Calculated properties

According to r²SCAN, NiRuRhIr (R3m, rhombohedral) has a maximum ρλ over the transport axes of 11.3 ×10⁻¹⁶ Ω m².

According to r²SCAN, Cu2AsSe3 (Fdd2) has a maximum ρλ over the transport axes of 69.7 ×10⁻¹⁶ Ω m².

At the r2SCAN+U level, Bi2NiCoO6 (P2_1/c, monoclinic) shows a maximum ρλ over the transport axes of 49.4 ×10⁻¹⁶ Ω m² and a current spin polarization of 25 %.

At the r²SCAN level, Li3Sr3Ni4N4 (Immm) shows a maximum ρλ over the transport axes of 529 ×10⁻¹⁶ Ω m².

At the r²SCAN level, Ce2RhIr (P2_1/m, monoclinic) shows a maximum ρλ over the transport axes of 14.0 ×10⁻¹⁶ Ω m².

According to r²SCAN, Y2MnZnC (P4/mmm, tetragonal) has a maximum ρλ over the transport axes of 24.3 ×10⁻¹⁶ Ω m².

At the r²SCAN level, La2Ni4PdSb3 (P-4m2, tetragonal) shows a maximum ρλ over the transport axes of 48.1 ×10⁻¹⁶ Ω m².

At the r²SCAN level, La2Rh3CuAl4 (P-4m2, tetragonal) shows a maximum ρλ over the transport axes of 28.0 ×10⁻¹⁶ Ω m².

According to r²SCAN, Ti5TaCo4 (P4/mmm) has a maximum ρλ over the transport axes of 22.8 ×10⁻¹⁶ Ω m² and a current spin polarization of 26 %.

According to r²SCAN, SrPdCu (P-6m2, hexagonal) has a maximum ρλ over the transport axes of 34.2 ×10⁻¹⁶ Ω m².

At the r²SCAN level, Ca3Pd2Au (Cmmm, orthorhombic) shows a maximum ρλ over the transport axes of 20.1 ×10⁻¹⁶ Ω m².

According to r²SCAN, Zr3Rh9Sn3Si2 (P-62m, hexagonal) has a maximum ρλ over the transport axes of 61.4 ×10⁻¹⁶ Ω m².

According to r²SCAN, Y4Ru3Pd (P4/mmm) has a maximum ρλ over the transport axes of 13.6 ×10⁻¹⁶ Ω m².

At the r²SCAN level, Th2Ni4ZnSi3 (P-4m2, tetragonal) shows a maximum ρλ over the transport axes of 28.3 ×10⁻¹⁶ Ω m².

According to r²SCAN, La2Zn4Ge3Si (P-4m2, tetragonal) has a maximum ρλ over the transport axes of 122 ×10⁻¹⁶ Ω m².

According to r²SCAN, W5Mo (Cmmm) has a maximum ρλ over the transport axes of 9.36 ×10⁻¹⁶ Ω m².

At the r²SCAN level, SrLaIr2Ga2 (P-3m1, trigonal) shows a maximum ρλ over the transport axes of 26.1 ×10⁻¹⁶ Ω m².

According to r²SCAN, Ba3Nb2O7 (I4/mmm, tetragonal) has a maximum ρλ over the transport axes of 259 ×10⁻¹⁶ Ω m².

At the r²SCAN level, NpPt5Si (P4/mmm, tetragonal) shows a maximum ρλ over the transport axes of 62.5 ×10⁻¹⁶ Ω m².

At the r²SCAN level, Ca2Rh5AgSi2 (P4/mbm) shows a maximum ρλ over the transport axes of 26.9 ×10⁻¹⁶ Ω m².

At the r2SCAN+rVV10 level, CaLa2YSe4 (P2/m) shows a maximum ρλ over the transport axes of 20.0 ×10⁻¹⁶ Ω m².

At the r²SCAN level, BaMg3 (Cmcm, orthorhombic) shows a maximum ρλ over the transport axes of 25.0 ×10⁻¹⁶ Ω m².

At the r²SCAN level, Sc2WRu5Si2 (P4/mbm) shows a maximum ρλ over the transport axes of 198 ×10⁻¹⁶ Ω m².

According to r²SCAN, Ca3Zn8Al (R3m, rhombohedral) has a maximum ρλ over the transport axes of 18.3 ×10⁻¹⁶ Ω m².

At the r²SCAN level, BaPd2PtGa4 (R-3m, rhombohedral) shows a maximum ρλ over the transport axes of 47.0 ×10⁻¹⁶ Ω m².

According to r2SCAN+rVV10, La8PtP3Te4 (R-3m, rhombohedral) has a maximum ρλ over the transport axes of 52.9 ×10⁻¹⁶ Ω m² and a current spin polarization of 1 %.

According to r²SCAN, Zr2CoAl3 (P63/mmc) has a maximum ρλ over the transport axes of 26.0 ×10⁻¹⁶ Ω m² and a current spin polarization of 17 %.

According to r²SCAN, SrCa2PdN (P4/mmm, tetragonal) has a maximum ρλ over the transport axes of 22.3 ×10⁻¹⁶ Ω m².

According to r²SCAN, Ba3Pt7Au2 (R-3m) has a maximum ρλ over the transport axes of 27.0 ×10⁻¹⁶ Ω m².

At the r²SCAN level, Ni3Rh3Pt (R-3, rhombohedral) shows a maximum ρλ over the transport axes of 9.58 ×10⁻¹⁶ Ω m² and a current spin polarization of -8 %.

According to r²SCAN, CaMgCu17 (R3m) has a maximum ρλ over the transport axes of 12.5 ×10⁻¹⁶ Ω m².

At the r²SCAN level, Sc2InIrO8 (Cmmm, orthorhombic) shows a maximum ρλ over the transport axes of 214 ×10⁻¹⁶ Ω m² and a current spin polarization of 99 %.